We ran r2SCAN on Y3Ni2Zn (P4/mmm) and found that its nearest neighbours (Y–Ni) is 2.92 Å and its nearest neighbours (Y–Zn) is 3.06 Å.

We ran r2SCAN on Pd8AuSe2 (Cm) and found that its nearest neighbours (Pd–Se) is 2.50 Å and its nearest neighbours (Pd–Au) is 2.72 Å.

When CsK2TaO4 (I-42m) is calculated with r2SCAN, the nearest neighbours (Ta–O) is 1.86 Å, the nearest neighbours (K–O) is 2.62 Å and the nearest neighbours (Cs–O) is 3.26 Å.

When C8H10Br3Cu2NO2 (P-1) is calculated with r²SCAN+rVV10, the nearest neighbours (H–C) is 1.08 Å, the nearest neighbours (C–O) is 1.21 Å, the nearest neighbours (N–C) is 1.35 Å, the nearest neighbours (C–C) is 1.37 Å and the nearest neighbours (Cu–Br) is 2.35 Å.

When ordered Hf0.875Ti0.125O2 (P-1) is calculated with r2SCAN, the nearest neighbours (Ti–O) is 1.88 Å and the nearest neighbours (Hf–O) is 2.01 Å.

We ran r²SCAN+rVV10 on Ca2ZnO2Br2 (I4/mmm) and found that its nearest neighbours (Zn–O) is 1.97 Å, its nearest neighbours (Ca–O) is 2.48 Å and its nearest neighbours (Zn–Br) is 2.86 Å.

We ran r²SCAN+U on CsAgFeF6 (Pnma) and found that its nearest neighbours (Fe–F) is 1.92 Å, its nearest neighbours (Ag–F) is 2.05 Å and its nearest neighbours (Cs–F) is 3.08 Å.

When NaBeN (Cmce) is calculated with r2SCAN, the nearest neighbours (Be–N) is 1.64 Å and the nearest neighbours (Na–N) is 2.54 Å.

When AgOs2O2Br6 (Cm) is calculated with r²SCAN+rVV10, the nearest neighbours (Os–O) is 1.83 Å, the nearest neighbours (Os–Br) is 2.48 Å and the nearest neighbours (Ag–Br) is 2.72 Å.

When KEuS2 (R-3m) is calculated with r²SCAN+rVV10, the nearest neighbours (Eu–S) is 2.82 Å and the nearest neighbours (K–S) is 3.20 Å.

When Rb3Sr2PuO6 (C2/m) is calculated with r2SCAN, the nearest neighbours (Pu–O) is 2.17 Å, the nearest neighbours (Sr–O) is 2.54 Å and the nearest neighbours (Rb–O) is 2.85 Å.

We ran r2SCAN on Y3O2N (Pnma) and found that its nearest neighbours (Y–N) is 2.36 Å and its nearest neighbours (Y–O) is 2.40 Å.

We ran r²SCAN+rVV10 on Y4SnBi2 (I-42d) and found that its nearest neighbours (Y–Sn) is 3.07 Å and its nearest neighbours (Y–Bi) is 3.13 Å.

We ran r2SCAN on Os (P63/mmc) and found that its nearest neighbours (Os–Os) is 2.68 Å.

When RhIrZnGe (F-43m) is calculated with r2SCAN, the nearest neighbours (Ir–Zn) is 2.61 Å, the nearest neighbours (Rh–Ge) is 2.61 Å and the nearest neighbours (Rh–Zn) is 2.61 Å.

We ran r²SCAN+U on ZnVAs2O7 (P2_1/c) and found that its nearest neighbours (V–O) is 1.65 Å, its nearest neighbours (As–O) is 1.67 Å and its nearest neighbours (Zn–O) is 1.95 Å.